CaPbBr4 (P2/m) | r2SCAN+rVV10 | ionisation energy of the monolayer 7.19 eV | depth of the monolayer conduction band minimum below the vacuum level 3.40 eV | monolayer thickness t (top to bottom atomic plane) 3.29 Å | bulk interlayer spacing 6.25 Å | shortest interlayer contact 3.86 Å